DFT results

formula & symmetry & case & theory & remark & result \\
\hline
chalcopyrite MgGeP2(101) surface & - & outermost layer a half-occupied layer of P, subsurface Mg, from the bulk band edges & r2SCAN meta-GGA & - & surface electron affinity 3.1 eV \\
orthorhombic P2O5(010) surface & No. 43 & outermost layer O, subsurface P, from the bulk band edges & HSE06 hybrid DFT & - & surface ionization energy 12.8 eV \\
tetragonal Zr2Ni2Ga & No. 127 & - & r2SCAN meta-GGA & - & V/N 16 Å³ per atom \\
Rb3LuP2 & Ibam & - & r2SCAN+rVV10 & - & average Bader volume per Rb atom 32.2 Å^3; average Bader volume per Lu atom 17.1 Å^3; average Bader volume per P atom 48.4 Å^3 \\
Fe7Co & C2/m & (112) surface, ending in Fe7Co over Fe7Co & r2SCAN meta-GGA & - & surface energy per unit area 2.6 J/m2 \\
hexagonal TmH3 & No. 165 & - & HSE06 hybrid DFT & - & intrinsic carrier concentration at 300 K 5.6e+17 cm^-3; intrinsic carrier concentration at 600 K 4.6e+18 cm^-3; intrinsic carrier concentration at 900 K 1.2e+19 cm^-3 \\
PdIBr4 & P-1 & - & r2SCAN+rVV10 & - & number of electrons in occupied 4d states per Pd atom 8.7; normalized first moment of the occupied Pd 4d projected density of states about the VBM -3.29 eV; number of electrons in occupied 5p states per I atom 4.8; normalized first moment of the occupied I 5p projected density of states about the VBM -2.23 eV; number of electrons in occupied 4p states per Br atom 5.2; normalized first moment of the occupied Br 4p projected density of states about the VBM -2.75 eV \\
tetragonal Zr2RuPtSb2 & No. 122 & - & r2SCAN + spin-orbit coupling & The undoped crystal's own electrons and holes change the coefficient by 10 μV/K or more up to 10¹⁸ per cm³ at 900 K, and the second set's often at heavier doping and lower temperature too. Those values hang on the gap, and on giving electrons and holes the same relaxation time. HSE06 gives these bands a gap of 1.59 eV & intrinsic carrier concentration at 600 K 5.4e+14 cm^-3; intrinsic carrier concentration at 900 K 1e+17 cm^-3 \\
rhombohedral SrY3Al8 & No. 160 & - & r2SCAN meta-GGA & - & enthalpy of formation -0.5 eV atom⁻¹ \\
monoclinic La6PtP2Se3 & No. 12 & - & r2SCAN+rVV10 & - & number of electrons in occupied 3p states per P atom 3.8; E_F-referenced center of mass of the occupied P 3p partial DOS -2.53 eV; number of electrons in occupied 4p states per Se atom 4.5; E_F-referenced center of mass of the occupied Se 4p partial DOS -4.02 eV \\
orthorhombic Ce & No. 63 & - & r2SCAN meta-GGA & - & elastic stiffness constant C44 36.3 GPa; elastic stiffness constant C55 38.8 GPa; elastic stiffness constant C66 39.3 GPa \\
Pnma Sb2Se3(100)/Fm-3m PbS(100) stack & - & - & r2SCAN+rVV10 & - & work of separation per unit area 0.29 J/m2; closest atomic contact across the interface 3.25 angstrom; interfacial dipole 0.03 eV \\
orthorhombic MgCdSeS & No. 25 & ε_biax = -2.25% in the (001) plane & r2SCAN meta-GGA & - & strain energy 9.577 meV atom⁻¹; half-trace of the in-plane stress tensor (compression negative) -3.425 GPa \\
Sc5Ir4Ga & P4/mmm & - & r2SCAN meta-GGA & - & density of states at the Fermi level 0.31 per eV per atom \\
AlP(001) covered by TaV2 & - & - & r2SCAN with HSE06 band edges & this method failed its lab check & n-SBH 0.70 eV; p-SBH 1.55 eV \\
tetragonal Sr2Mg4SnGe3 & No. 115 & - & r2SCAN meta-GGA & - & absorptive part ε_2 of the interband dielectric function averaged from 800 to 2500 nm 6.7 \\